First-principles data

K₂Au₂SnS₄ (P1̄, #2), F_S defect, atomic position 2i: 0.21, 0.5, 0.26 | HSE06 hybrid DFT | (1+/1-) defect level above the top of the valence band: 1.67 eV | (1+/1-) defect level below the bottom of the conduction band: 0.99 eV
Al with Re in solid solution (600 K) | r2SCAN meta-GGA | misfit volume ΔV: -6.20 Å3
Er₂Mn₃Si₅ (P4/mnc, #128) | r2SCAN meta-GGA | Drude plasma frequency: 1.71 eV | rms electron group velocity at EF: 2.07 ×10⁵ m/s | figure of merit ρ0λ: 38.9 ×10⁻¹⁶ Ω m² | minimum plasma frequency: 1.27 eV | maximum plasma energy ħω_p: 2.35 eV | ρλ product along the best axis: 22.0 ×10⁻¹⁶ Ω m²
La₃BiN (P6₃/mmc, #194) | r²SCAN+rVV10 | dNN(La–N): 2.52 Å | dNN(La–Bi): 3.57 Å